Simulation summary

With r²SCAN, we obtain for AgCa2O8Rh3 in #160 a constant-volume heat capacity at 50 K of 41 J/(mol K), a constant-volume heat capacity at 100 K of 102 J/(mol K), a constant-volume heat capacity at 200 K of 210 J/(mol K), a constant-volume heat capacity at 298 K of 269 J/(mol K), a constant-volume heat capacity at 600 K of 326 J/(mol K) and a constant-volume heat capacity at 1000 K of 340 J/(mol K).
Calculations on RuV3Zr2 in #194 with r²SCAN yield a constant-volume heat capacity at 50 K of 27.0 J/(mol K), a constant-volume heat capacity at 100 K of 84.6 J/(mol K), a constant-volume heat capacity at 200 K of 127.8 J/(mol K), a constant-volume heat capacity at 298 K of 139.2 J/(mol K), a constant-volume heat capacity at 600 K of 147.0 J/(mol K) and a constant-volume heat capacity at 1000 K of 148.8 J/(mol K).
With r²SCAN, we obtain for Ga2O5Zn2 in #160 a constant-volume heat capacity at 50 K of 25.2 J/(mol K), a constant-volume heat capacity at 100 K of 71.1 J/(mol K), a constant-volume heat capacity at 200 K of 136.8 J/(mol K), a constant-volume heat capacity at 298 K of 172.8 J/(mol K), a constant-volume heat capacity at 600 K of 208.8 J/(mol K) and a constant-volume heat capacity at 1000 K of 218.7 J/(mol K).
With r²SCAN, we obtain for Ba3P4O13 (barium tetrapolyphosphate) in #2 a constant-volume heat capacity at 50 K of 86 J/(mol K), a constant-volume heat capacity at 100 K of 170 J/(mol K), a constant-volume heat capacity at 200 K of 272 J/(mol K), a constant-volume heat capacity at 298 K of 336 J/(mol K), a constant-volume heat capacity at 600 K of 432 J/(mol K) and a constant-volume heat capacity at 1000 K of 470 J/(mol K).
As measured, NiSO4·H2O (C2/c) has a heat capacity of 160 J/(mol K) for NiSO4(H2O) (289 to 373 K, mean over 16-100 C). With r²SCAN+U, we obtain for dwornikite (NiSO4·H2O) a constant-volume heat capacity at 50 K of 17.1 J/(mol K), a constant-volume heat capacity at 100 K of 49.5 J/(mol K), a constant-volume heat capacity at 200 K of 95.4 J/(mol K), a constant-volume heat capacity at 298 K of 125.1 J/(mol K), a constant-volume heat capacity at 600 K of 172.8 J/(mol K) and a constant-volume heat capacity at 1000 K of 196.2 J/(mol K).
With r²SCAN+rVV10, we obtain for Ba2S2Se2Zr in #139 a constant-volume heat capacity at 50 K of 78.4 J/(mol K), a constant-volume heat capacity at 100 K of 126.7 J/(mol K), a constant-volume heat capacity at 200 K of 156.8 J/(mol K), a constant-volume heat capacity at 298 K of 165.9 J/(mol K), a constant-volume heat capacity at 600 K of 172.2 J/(mol K) and a constant-volume heat capacity at 1000 K of 173.6 J/(mol K).
Calculations on BaSi6N8 in Imm2 with r²SCAN yield a constant-volume heat capacity at 50 K of 22 J/(mol K), a constant-volume heat capacity at 100 K of 64 J/(mol K), a constant-volume heat capacity at 200 K of 150 J/(mol K), a constant-volume heat capacity at 298 K of 218 J/(mol K), a constant-volume heat capacity at 600 K of 315 J/(mol K) and a constant-volume heat capacity at 1000 K of 350 J/(mol K).
With r²SCAN+rVV10, we obtain for K3BS3 in P21/c a constant-volume heat capacity at 50 K of 58.1 J/(mol K), a constant-volume heat capacity at 100 K of 105.0 J/(mol K), a constant-volume heat capacity at 200 K of 137.9 J/(mol K), a constant-volume heat capacity at 298 K of 151.9 J/(mol K), a constant-volume heat capacity at 600 K of 167.3 J/(mol K) and a constant-volume heat capacity at 1000 K of 171.5 J/(mol K).
Calculations on AsBaBiO5 in #2 with r²SCAN yield a constant-volume heat capacity at 50 K of 44.8 J/(mol K), a constant-volume heat capacity at 100 K of 85.6 J/(mol K), a constant-volume heat capacity at 200 K of 132.8 J/(mol K), a constant-volume heat capacity at 298 K of 157.6 J/(mol K), a constant-volume heat capacity at 600 K of 185.6 J/(mol K) and a constant-volume heat capacity at 1000 K of 194.4 J/(mol K).
With r²SCAN, we obtain for BiInO8Ta2 in #2 a constant-volume heat capacity at 50 K of 46 J/(mol K), a constant-volume heat capacity at 100 K of 107 J/(mol K), a constant-volume heat capacity at 200 K of 191 J/(mol K), a constant-volume heat capacity at 298 K of 234 J/(mol K), a constant-volume heat capacity at 600 K of 278 J/(mol K) and a constant-volume heat capacity at 1000 K of 292 J/(mol K).
With r²SCAN+rVV10, we obtain for P2S6V in #1 a constant-volume heat capacity at 50 K of 36.9 J/(mol K), a constant-volume heat capacity at 100 K of 96.3 J/(mol K), a constant-volume heat capacity at 200 K of 161.1 J/(mol K), a constant-volume heat capacity at 298 K of 189.0 J/(mol K), a constant-volume heat capacity at 600 K of 214.2 J/(mol K) and a constant-volume heat capacity at 1000 K of 220.5 J/(mol K).
Calculations on CuPt-ordered AlAs2Ga with r²SCAN yield a constant-volume heat capacity at 50 K of 23.2 J/(mol K), a constant-volume heat capacity at 100 K of 52.0 J/(mol K), a constant-volume heat capacity at 200 K of 80.8 J/(mol K), a constant-volume heat capacity at 298 K of 90.0 J/(mol K), a constant-volume heat capacity at 600 K of 97.2 J/(mol K) and a constant-volume heat capacity at 1000 K of 98.8 J/(mol K).